First-principles data

intermetallic Mo2WAl (Imm2) was studied in DFT (r2SCAN), where its mean bond length at the W site for 8-fold coordination equals 2.723 Å.